Compound	Symmetry	Functional	Remark	Energy of mixing from ZrC and ZrO in the Fm-3m structure [meV/atom]
Zr4C3O	Pm-3m	hybrid DFT (HSE06)	doubtful: the cell and its end members may not have kept one structure	-137.5